Calculations on Ba2SrZr3O9 (Pmm2, No. 25) with GGA-PBEsol yield a unit cell volume (Z = 1) of 217.1 Å³. With PET-OMAD-S (machine-learned potential), we obtain for Na3TaS2Se2 (Fmm2, No. 42) a unit cell volume of 766.5 Å³ and a number of atoms in the cell of 32. Calculations on CdGe4Se5 (I4/mmm) with GGA-PBEsol yield a unit cell volume of 433.3 Å³, a number of formula units Z of 2 and a volume per atom of 21.67 Å³. With optB88-vdW, we obtain for HfMoN2 (P-6m2, No. 187) a unit cell volume (4 atoms) of 43.67 Å³. Calculations on Ni3In (P63/mmc, No. 194) with AM05 yield a unit cell volume of 99.76 Å³ and a number of atoms in the cell of 8. With rigid-ion Morse (force field), we obtain for Ba2TiSnO6 (Pmm2, No. 25) (remark: doubtful) a unit cell volume (10 atoms) of 134.4 Å³. With r²SCAN+rVV10, we obtain for Cd4SSeTe2 (Pmm2, No. 25) a unit cell volume of 203.6 Å³, a number of formula units Z of 1 and a volume per atom of 25.45 Å³. With PET-MAD-S 1.6 (machine-learned potential), we obtain for ScZrCu4Ga2 (P-6m2, No. 187) a unit cell volume of 121.0 Å³ and a number of atoms in the cell of 8.